Formula; Space group; Method; Result
ScZn3GaS6; R3m, No. 160; r2SCAN; unit-cell volume (hexagonal axes, Z = 3) 669.6 Å³
Gd2WO6; I-42m, No. 121; r2SCAN; "conventional cell volume 267.5 Å³; number of atoms in the cell 18"